DFT (LDA) run on B2 IrAl [No. 221] finished: cell volume (2 atoms) = 26.18 Å³, volume per atom = 13.09 Å³